DFT results

crystal  space group  theory  remark  result
GdRu3Si2  P6/mmm  r2SCAN meta-GGA  -  unit cell volume 96.54 Å³; number of atoms in the cell 6
Sn2GeSi5  Amm2  PET-MAD-S 1.6 (machine-learned potential)  -  cell volume V 382.3 Å³; number of formula units Z 2
cubic europium(II) fluoride  -  r2SCAN, at 300 K with vibrations  -  unit cell volume 199.4 Å³; number of formula units Z 4
hafnium zirconium aluminum carbide (Hf2ZrAlC2)  P63/mmc  r2SCAN meta-GGA  -  volume of the conventional unit cell (12 atoms) 186.0 Å³
InGa3Al2N4P2  C2  DFT (PBEsol)  doubtful: it relaxed to a cell whose proportions differ from the given one's by over 8%  cell volume V 347.2 Å³; number of atoms in the cell 24
PmMgZn4 intermetallic  F-43m  r2SCAN meta-GGA  -  volume of the unit cell (24 atoms) 434.9 Å³
Ti4MoWCr6 intermetallic  I4/mmm  DFT (PBEsol)  -  unit cell volume 320.7 Å³; number of atoms in the cell 24
TiCrRu6 intermetallic  P4/mmm  PET-OMat-S (machine-learned potential)  -  volume of the conventional unit cell 110.8 Å³; number of formula units Z 1; volume per atom 13.85 Å³
CuAl3  P4/mmm  SevenNet-0 (machine-learned potential)  -  cell volume 60.00 Å³; number of atoms in the cell 4
molybdenum iron boride (MoFeB2)  Pnma  r2SCAN meta-GGA  -  unit cell volume (Z = 4) 146.6 Å³
Zn3S2Se  P3m1  DFT (PBEsol)  -  conventional cell volume (6 atoms) 121.6 Å³
PuOCl (plutonium oxychloride)  P4/nmm  SevenNet-0 (machine-learned potential)  -  unit cell volume (6 atoms) 109.5 Å³
scandium palladium antimonide (ScPd2Sb)  Fm-3m  r2SCAN meta-GGA  -  unit cell volume (Z = 4) 283.3 Å³
Mg26NaSe26I  F-43m  HSEsol  -  volume of the unit cell (Z = 4) 5694 Å³
Al7Zn16Ag7Tl2Te32  Cm  HSEsol  -  unit cell volume 3756 Å³; number of formula units Z 2; volume per atom 29.34 Å³
CdCl2-type NiI2  R-3m  revTPSS  it relaxed far from the starting structure  conventional cell volume (hexagonal axes) 342.0 Å³; number of formula units Z 3
BaSn2 intermetallic  P6/mmm  rVV10+SOC  -  unit cell volume 110.5 Å³; number of formula units Z 1
CsAuF6 (cesium hexafluoroaurate)  R-3  r2SCAN+D3(BJ)-ATM  -  unit cell volume (hexagonal axes, 24 atoms) 418.1 Å³; volume per atom 17.42 Å³
SnGe5N8  R-3m  MACE-MPA-0 (machine-learned potential)  -  unit cell volume (hexagonal axes) 454.7 Å³; number of atoms in the cell 42; volume per atom 10.83 Å³
zinc iron oxide (Zn3Fe2O7)  Cmc21  r2SCAN+U  -  unit-cell volume 475.2 Å³; number of formula units Z 4
LaPt3Al5 intermetallic  Pnma  r2SCAN meta-GGA  -  cell volume 634.0 Å³; number of formula units Z 4
In2CaLi4GeTe4S4  P-42m  r2SCAN meta-GGA  -  unit cell volume (Z = 1) 437.8 Å³
cesium zinc oxide (Cs2Zn3O4)  C2/c  r2SCAN+rVV10  -  unit-cell volume 589.3 Å³; number of atoms in the cell 36
NaNCO  R3m  r2SCAN meta-GGA  -  unit cell volume (hexagonal axes) 165.5 Å³; number of formula units Z 3
rhodium indium silicide (Rh2InSi)  Pmmn  r2SCAN meta-GGA  -  volume of the unit cell 131.6 Å³; number of atoms in the cell 8
Y2ScAgC  P4/mmm  r2SCAN meta-GGA  -  volume of the conventional unit cell (Z = 1) 108.6 Å³; volume per atom 21.71 Å³
HfRhPdSn  F-43m  DFT-LDA  -  unit cell volume (Z = 4) 265.3 Å³
Ta2Cu3IrAl2 intermetallic  P4mm  BEEF-vdW  -  unit cell volume (Z = 1) 115.8 Å³
Au2SnGeAs2  P1  r2SCAN+D3(BJ)-ATM  -  cell volume 138.6 Å³; number of atoms in the cell 6
Ti  Fm-3m  PET-OMAD-S (machine-learned potential)  -  conventional cell volume 66.67 Å³; number of atoms in the cell 4; volume per atom 16.67 Å³
ruthenium oxide (Ru4O5)  Cmcm  DFT (PBEsol)  -  volume of the conventional unit cell 370.6 Å³; number of formula units Z 4
Ca8AgSn2 intermetallic  C2/m  r2SCAN meta-GGA  -  cell volume V (Z = 2) 716.1 Å³